First-principles data

LaGa2Al2 (Fmmm)
functional: LDA
N(E) within ~0.4 eV of E$_F$: 0.408 states/eV per atom

PuPd$_2$Si$_2$ (I4/mmm), +2.4% biaxial strain in the (110) plane
functional: HSE06
N(E) within ~0.4 eV of E$_F$: 0.432 states/eV per atom

V$_2$GaC MAX phase, Li atom occupying a Ga lattice site (Li$_{Ga}$), 1 in 8
functional: HSE06
N(E) within ~0.4 eV of E$_F$: 0.388 states/eV per atom

Ta$_2$Se$_3$Te (P$\bar{6}$m2)
functional: SOGGA
N(E) within ~0.4 eV of E$_F$: 0.740 states/eV per atom

Ti$_2$WAl (Fm$\bar{3}$m)
functional: r²SCAN
remark: doubtful: the average over energy may be far from the value at the Fermi level itself, and can even change the other way
N(E) within ~0.4 eV of E$_F$: 0.617 states/eV per atom

Ta$_2$NbV$_3$N$_6$ (P$\bar{6}$)
functional: PBEsol
N(E) within ~0.4 eV of E$_F$: 0.273 states/eV per atom

V2MoGe2 (P4/mbm)
functional: LAK
N(E) within ~0.4 eV of E$_F$: 0.784 states/eV per atom

Ca$_5$Ir$_3$S$_{12}$ (P$\bar{6}$2m)
functional: HSE06
N(E) within ~0.4 eV of E$_F$: 0.422 states/eV per atom

Co3RuPd4Si4 (I-42m)
functional: BEEF-vdW
N(E) within ~0.4 eV of E$_F$: 0.815 states/eV per atom
near-E$_F$ spin polarization: -40.55 %
maximum site-projected spin moment: 0.855 Bohr magnetons

LaOs2Si2 (I4/mmm)
functional: PBEsol
N(E) within ~0.4 eV of E$_F$: 0.532 states/eV per atom
maximum zone-centre phonon frequency ω$_{max}$ of the modelled cell: 398.4 1/cm

Zr$_4$In$_2$AlGa (Cmmm), -1% biaxial strain in the (001) plane
functional: r2SCAN+D3(BJ)
remark: doubtful: the average over energy may be far from the value at the Fermi level itself, and can even change the other way
N(E) within ~0.4 eV of E$_F$: 0.594 states/eV per atom

La$_2$Pd$_4$As$_3$Te (C222), Sn atom occupying an As lattice site (Sn$_{As}$) (5-fold site), 1 in 9
functional: r²SCAN
N(E) within ~0.4 eV of E$_F$: 0.430 states/eV per atom

Pd$_6$Au$_2$CdAg$_3$ (I4mm)
functional: PBEsol
N(E) within ~0.4 eV of E$_F$: 0.597 states/eV per atom
G$_{Hill}$: 44.66 GPa
VRH Young's modulus: 122.8 GPa
elastic stiffness c11: 201.1 GPa
elastic stiffness c12: 130.5 GPa
elastic stiffness c13: 154.3 GPa

Sc$_2$TeSe (R$\bar{3}$m), neutral vacancy on the Te sublattice (V$_{Te}$), 28-atom cell
functional: PBEsol
N(E) within ~0.4 eV of E$_F$: 0.623 states/eV per atom

Cu2ZnSnSe3S (Cm)
functional: PBEsol
N(E) within ~0.4 eV of E$_F$: 0.194 states/eV per atom
maximum zone-centre phonon frequency ω$_{max}$ of the modelled cell: 294.0 1/cm
formation energy referenced to the P$\bar{4}$2m phases of Cu$_2$ZnSnS$_4$ and Cu$_2$ZnSnSe$_4$: 4.088 meV per atom

Ag$_2$SnGeTe$_4$ (Fmm2), neutral vacancy on the Te sublattice (V$_{Te}$) (site 1 of 2), 32-atom cell
functional: optPBE-vdW
N(E) within ~0.4 eV of E$_F$: 0.174 states/eV per atom